Calculated properties

| Compound | Method | Remark | Result |
|---|---|---|---|
| β-AlGaO3/β-AlxIn1−xGaO3 (x = 0.75) interface grown on β-AlGaO3(−201) | a dielectric-dependent hybrid+SOC | - | electron barrier from the first layer into the second -0.382 eV; computed first layer's gap 6.33 eV; computed second layer's gap 5.64 eV |
| GaAs0.1875P0.75Sb0.0625/In0.25Ga0.75As on GaAs(001) | HSE06+SOC | - | electron barrier from the first layer into the second -0.415 eV; hole barrier from the first layer into the second -0.216 eV; computed first layer's gap 1.580 eV; computed second layer's gap 0.950 eV |
| InAs0.8125P0.1875/Cd0.3125Mg0.6875Se0.625Te0.375 on CdS0.75Te0.25(110) | HSE06+SOC | this method failed a lab check: barrier for electrons | electron barrier from the first layer into the second 0.952 eV |
| AlxGa1−xSb (x = 0.6875)/Al0.4375Ga0.5625As0.0625Sb0.9375 interface grown on AlSb(001) | HSE06+SOC | - | electron barrier from the first layer into the second -0.240 eV; hole barrier from the first layer into the second -0.117 eV; computed first layer's gap 1.348 eV; computed second layer's gap 0.991 eV |